DFT results

* sodium(100) with a Ni3Sn4(001) overlayer: r2SCAN+rVV10 work of separation 0.97 J m-2, minimum distance across the interface d_min 2.69 Å, Φ(Ni3Sn4) − Φ(Na) 1.79 eV
* indium nitride (11-20) with a ruthenium aluminide (100) overlayer: r2SCAN+rVV10 (remark: this method failed a lab check: work of separation) work of separation 3.52 J m-2
* In4Sn3O12(001) with a niobium(111) overlayer: r2SCAN+rVV10 (remark: this method failed a lab check: work of separation) work of separation 3.83 J m-2
* F-43m TbNiSb(100) on Fm-3m ScN(100): r2SCAN+rVV10 work of separation 1.31 J m-2, minimum distance across the interface d_min 1.86 Å, interfacial dipole energy 0.29 eV
* copper(001)/niobium pentoxide (100) (B-type pentoxide structure) stack: r2SCAN+rVV10 (remark: this method failed a lab check: a work of adhesion's change between two substrates) work of separation 1.06 J m-2, W_adh (upper limit 2 × metal surface energy) 1.06 J m-2, equilibrium wetting angle θ_eq 119 °
* gadolinium scandate (110) with a ditantalum nitride (10-10) overlayer: r2SCAN+rVV10 (remark: this method failed a lab check: work of separation) work of separation 2.64 J m-2
* cobalt aluminide (110)/zirconia(100) (polar orthorhombic hafnia structure) stack: r2SCAN+rVV10 (remark: this method failed a lab check: a work of adhesion's change between two substrates) work of separation 1.61 J m-2, W_adh (upper limit 2 × metal surface energy) 1.61 J m-2, equilibrium wetting angle θ_eq 113 °
* I41/amd YPO4(110) on R-3 CaPdF6(01-12): r2SCAN+rVV10 work of separation 0.59 J m-2, minimum distance across the interface d_min 2.42 Å, interfacial dipole energy 0.32 eV